Computed values

Crystal  Symmetry  Case  Theory  Result
Pd5Rh  No. 123  (110) slab, 7.7 Å thin film  r²SCAN  average distance from each atom to its closest neighbor 2.687 angstrom; separation of the film's two opposite outermost atomic planes 5.859 angstrom; minimum atomic pair distance r_min 2.610 angstrom
YMg5  No. 65  shear strain of +3.6% between the [001] and [100] directions  r²SCAN  average distance from each atom to its closest neighbor 3.138 angstrom; minimum distance from Mg to its nearest neighbors 3.015 angstrom; longest Mg bond length in the first coordination shell 3.380 angstrom
SnTi6Sb2  -  (10-10)-oriented film, thickness t ≈ 12 Å (ordered-cell indices), Ta substitution at the outermost Ti sites  GGA-PBEsol  average distance from each atom to its closest neighbor 2.739 angstrom; out-of-plane distance between the outermost atoms 10.63 angstrom; distance from a substituted site to the nearest host atom in the film 2.745 angstrom
BiAu2Sr2  -  (110)-oriented film, thickness t ≈ 14 Å (ordered-cell indices), Ca substitution at the outermost Sr sites  GGA-PBEsol  average distance from each atom to its closest neighbor 2.949 angstrom; out-of-plane distance between the outermost atoms 11.35 angstrom; distance from a substituted site to the nearest host atom in the film 2.904 angstrom
InPtU  No. 189  (10-10) slab, 6.3 Å thin film  GGA-PBEsol  average distance from each atom to its closest neighbor 2.768 angstrom; separation of the film's two opposite outermost atomic planes 4.775 angstrom; minimum atomic pair distance r_min 2.724 angstrom
AgCo3Fe  No. 63  in the FePd3Ag lattice  GGA-PBEsol  average distance from each atom to its closest neighbor 2.504 angstrom; avg. NN distance at the Co site (12 neighbors) 2.711 angstrom
V2NbGe6  No. 21  -2.25% (010) biaxial strain, out-of-plane dimension fixed  r²SCAN  average distance from each atom to its closest neighbor 2.548 angstrom; minimum distance from V to its nearest neighbors 2.532 angstrom; longest V bond length in the first coordination shell 2.820 angstrom
Au8Mo  No. 139  in the MoIr8 lattice  GGA-PBEsol  average distance from each atom to its closest neighbor 2.690 angstrom; avg. NN distance at the Au site (12 neighbors) 2.716 angstrom